| Crystal | Space group | Method | Remark | Result |
|---|---|---|---|---|
| NaAs₄N₃O₆ | P6/mmm, #191 | SOGGA | doubtful: it includes the strain energy of another functional's geometry | energy of formation -0.90 eV per atom |
| NaCs₂BAs₂ | C2/m, #12 | r²SCAN+rVV10 shifted to the HSE06 gap | - | refractive index at long wavelengths 2.29; electronic permittivity 5.24; refractive index at 589 nm 2.66; birefringence at long wavelengths 0.369; birefringence at 589 nm 0.701; onset of direct absorption at 1 per μm 2.46 eV |